Simulation summary

r2SCAN gives TiTa3C2As2 (P3m1) a colour CIELAB (L*) of 77, a colour CIELAB (a*) of 2, a colour CIELAB (b*) of 6 and a colour CIELAB (C*) of 6. r2SCAN predicts that Cu3VO6 (No. 36) (temp. 300 K) has a frequency below which heat is carried in 100 nm grains (50%) of 97 cm-1. r2SCAN with HSE06 band edges gives a native zirconium interstitial (Zr_{i}) in Zr3SiO8 (No. 121) (remark: further charges may be stable) an emission width at 300 K (hole capture at charge +2) of 0.53 eV. r2SCAN+D3(BJ) gives N (No. 12) (at a pressure of 2 GPa) (remark: doubtful) a hole mass (harmonic mean over directions) of 3.646 m_e. r2SCAN with HSE06 band edges predicts that interstitial H in pseudowollastonite-type BaGeO3 (C2/c) (in the growth that favours it most) has a formation energy with Fermi level in mid gap of 0.37 eV. r2SCAN+rVV10 predicts that HfZrBiSb (No. 187) has an electrons per atom (filled shells, Hf 5d) of 3.1, a band centre from the Fermi level (filled shells, Hf 5d) of -2.77 eV, an electrons per atom (filled shells, Zr 4d) of 3.2, a band centre from the Fermi level (filled shells, Zr 4d) of -2.44 eV, an electrons per atom (filled shells, Bi 6s) of 1.6 and a band centre from the Fermi level (filled shells, Bi 6s) of -11.54 eV. PBEsol gives Ba2HgGe (Fm-3m) a density of states within about 0.2 eV of the Fermi level of 0.142 states/eV per atom, a shear modulus (Hill average) of 20.00 GPa, a Young's modulus (Hill average) of 49.88 GPa, an elastic constant C11 of 54.07 GPa, an elastic constant C12 of 22.30 GPa and an elastic constant C44 of 23.32 GPa. PBEsol predicts that the (001) face of Mg5Pt6In (No. 71) (slab thickness = 18.8 Å) has a density of states within about 0.2 eV of the Fermi level of 0.315 states/eV per atom. r2SCAN with HSE06's shift predicts that Se0.6Sb0.24Ge0.16 glass (remark: a learned potential made the glass) has a refractive index at 1550 nm of 3.030. evGW0@r2SCAN predicts that Ag2Ga2SeSTe2 (No. 5) ((001) biaxial strain, ε = -0.5%) has a theoretical band gap of 1.5 eV. r2SCAN predicts that Be23Si3P14 (No. 6) has a bulk modulus of 91 GPa. r2SCAN with HSE06 band edges gives interstitial H in BiMg2O2(PO4) (Pnma) (in the growth that favours it most) a formation energy with Fermi level at valence band top (charge +1) of -1.61 eV and a formation energy with Fermi level at valence band top (charge -1) of 5.66 eV. r2SCAN gives Pt3As2 (No. 72) a states at the Fermi level of 0.26 per eV per atom. r2SCAN gives CaSc2O4 (No. 227) a strongest infrared line of 283 cm-1, a strongest infrared line's intensity of 5018 km/mol, a total infrared intensity of 6563 km/mol and a highest polar longitudinal frequency of 672 cm-1. r2SCAN predicts that BaIn2Sn6 (No. 71) has a width of hyperbolic range of 0.00 eV and a mean interband ε2 from 800 to 2500 nm of 44. r2SCAN predicts that Ni6Zn2Ge (P-62m) has a permittivity at 633 nm (ε1) of -6.0 and a permittivity at 633 nm (ε2) of 14.